Calculated properties

HSE06+BSE gives tetragonal Ag₂AlBO₄ (I-4, tetragonal) a ground-state direct-exciton binding energy of 0.425 eV.

HSE06+BSE gives monoclinic NO₂ (P2₁/c, monoclinic) a ground-state direct-exciton binding energy of 3.355 eV.